[HSEsol] orthorhombic Ta3N5 (remark: the highest polar mode's): zone-center transverse-optic mode frequency ωTO = 881 cm^-1